First-principles data

r2SCAN+rVV10 gives FeSe2 (iron diselenide) (No. 164) a conventional cell volume (Z = 1) of 58.47 Å³.